{"compound": "B4HfMg", "space_group": "Immm, orthorhombic", "method": "r²SCAN", "mean Mg Bader volume [Å^3]": 4.8, "mean Hf Bader volume [Å^3]": 11.8, "mean B Bader volume [Å^3]": 10.5}
{"compound": "La12Al5Sn", "space_group": "Immm", "method": "r²SCAN", "mean La Bader volume [Å^3]": 31.4, "mean Al Bader volume [Å^3]": 33.1, "mean Sn Bader volume [Å^3]": 49.2}
{"compound": "Fe7Mn", "space_group": "Im-3m, cubic", "method": "r²SCAN", "mean Mn Bader volume [Å^3]": 11.6, "mean Fe Bader volume [Å^3]": 12.2}
{"compound": "Ag4Al7", "space_group": "Cm, monoclinic", "method": "r²SCAN", "mean Ag Bader volume [Å^3]": 20.5, "mean Al Bader volume [Å^3]": 14.2}